Calculated properties

- 3R-CaSi<sub>2</sub>, gap: HSE06: Meep, on r2SCAN mask-induced best-focus difference between two pitches 13.5 nm, dense-line contrast of the mask 92.2 %